Within r²SCAN, Ge2 Ir1 Pt1 Sr1 (space group P4/nmm) is found to have an imaginary part of the interband dielectric function at 3 eV of 8.1 and an imaginary part of the interband dielectric function at 5 eV of 5.7.
Al2B3As3Sb2 (space group Imm2) (at 16 GPa) was studied in r²SCAN (remark: without LO-TO splitting), where its highest-frequency Γ mode without LO–TO splitting equals 692 cm-1.
Within dielectric-dependent PBE0, the amorphous B2Ca2O5/4H-SiC interface (remark: a learned potential made the glass) is found to have a theoretical insulator band gap of 7.248 eV.
LiInUCl6 (space group P-31c) was studied in r2SCAN+U shifted to the HSE06 gap, where its n(E ⊥ c) at 589 nm equals 1.85 and its index of refraction along c at a wavelength of 589 nm equals 1.86.